When AuScOSe [P2221] is calculated with DFT (r2SCAN), the DOS effective mass m$_d$* of the conduction band is 2.2 m₀, the conduction band effective density of states N$_c$ at 300 K is 8.4e+19 cm^-3, the energy offset of the second conduction band from the first is 0.12 eV, the hole effective mass m$_h$* is 0.73 m₀, the density-of-states mass m$_d$* for holes is 1.5 m₀ and the valence band effective density of states N$_v$ at 300 K is 4.6e+19 cm^-3.
When the cesium magnesium fluoride CsMgF$_3$ [No. 221] is calculated with DFT (r2SCAN), the DOS effective mass m$_d$* of the conduction band is 0.45 m₀, the conduction band effective density of states N$_c$ at 300 K is 7.5e+18 cm^-3, the energy offset of the second conduction band from the first is 1.29 eV, the hole effective mass m$_h$* is 2.8 m₀, the density-of-states mass m$_d$* for holes is 12 m₀ and the valence band effective density of states N$_v$ at 300 K is 9.9e+20 cm^-3.
We ran DFT (r2SCAN) on the thallium palladium oxide TlPd$_3$O$_4$ [No. 225] and found that its DOS effective mass m$_d$* of the conduction band is 7.9 m₀, its conduction band effective density of states N$_c$ at 300 K is 5.5e+20 cm^-3, its energy offset of the second conduction band from the first is 0.02 eV, its hole effective mass m$_h$* is 1.6 m₀, its density-of-states mass m$_d$* for holes is 2.4 m₀ and its valence band effective density of states N$_v$ at 300 K is 9.5e+19 cm^-3.
We ran DFT (r2SCAN) on the lithium strontium indium fluoride LiSrInF$_6$ [No. 149] and found that its DOS effective mass m$_d$* of the conduction band is 0.64 m₀, its conduction band effective density of states N$_c$ at 300 K is 1.3e+19 cm^-3, its energy offset of the second conduction band from the first is 3.94 eV, its hole effective mass m$_h$* is 13 m₀, its density-of-states mass m$_d$* for holes is 29 m₀ and its valence band effective density of states N$_v$ at 300 K is 3.8e+21 cm^-3.
We ran r2SCAN+rVV10 on C$_4$H$_9$NO$_3$ [No. 19] and found that its DOS effective mass m$_d$* of the conduction band is 16 m₀, its conduction band effective density of states N$_c$ at 300 K is 1.7e+21 cm^-3, its energy offset of the second conduction band from the first is 0.00 eV, its hole effective mass m$_h$* is 10 m₀, its density-of-states mass m$_d$* for holes is 19 m₀ and its valence band effective density of states N$_v$ at 300 K is 2.1e+21 cm^-3.
We ran r2SCAN+U on the copper nickel iron oxide CuNiFe$_4$O$_8$ [No. 12] and found that its DOS effective mass m$_d$* of the conduction band is 2.6 m₀, its conduction band effective density of states N$_c$ at 300 K is 1e+20 cm^-3, its ΔE to next CB (same spin) is 0.08 eV, its energy offset to the CBM of the other spin channel is 0.82 eV, its hole effective mass m$_h$* is 3.3 m₀ and its density-of-states mass m$_d$* for holes is 2.6 m₀.
When SrNpO$_2$(SeO$_3$)$_2$ [No. 2] is calculated with DFT (r2SCAN), the DOS effective mass m$_d$* of the conduction band is 17 m₀, the conduction band effective density of states N$_c$ at 300 K is 1.8e+21 cm^-3, the ΔE to next CB (same spin) is 0.05 eV, the density-of-states mass m$_d$* for holes is 31 m₀, the valence band effective density of states N$_v$ at 300 K is 4.3e+21 cm^-3 and the energy offset ΔE to the next same-spin valence band is 0.44 eV.
When C$_{11}$H$_{10}$AuCl$_4$N [No. 2] is calculated with r2SCAN+rVV10, the DOS effective mass m$_d$* of the conduction band is 3.3 m₀, the conduction band effective density of states N$_c$ at 300 K is 1.5e+20 cm^-3, the energy offset of the second conduction band from the first is 0.20 eV, the hole effective mass m$_h$* is 32 m₀, the density-of-states mass m$_d$* for holes is 13 m₀ and the valence band effective density of states N$_v$ at 300 K is 1.2e+21 cm^-3.
We ran r2SCAN+rVV10 on (NH$_4$)$_2$PaF$_7$ [No. 14] and found that its DOS effective mass m$_d$* of the conduction band is 27 m₀, its conduction band effective density of states N$_c$ at 300 K is 3.5e+21 cm^-3, its energy offset of the second conduction band from the first is 0.00 eV, its hole effective mass m$_h$* is 8.4 m₀, its density-of-states mass m$_d$* for holes is 8.1 m₀ and its valence band effective density of states N$_v$ at 300 K is 5.8e+20 cm^-3.